Calculated properties

When CoTiLa (P4/nmm) is calculated with DFT (r2SCAN), the conventional cell volume is 118.4 Å³ and the number of formula units Z is 2.
We ran rVV10 on SiHBr3·H2O (P1) and found that its conventional cell volume is 162.1 Å³ and its number of atoms in the cell is 8.
We ran r²SCAN+rVV10 on UHgI4 (C2/c) and found that its conventional cell volume (24 atoms) is 1010 Å³.
We ran DFT-PBEsol on Mn2As (P4/nmm) and found that its conventional cell volume is 78.30 Å³ and its number of atoms in the cell is 6.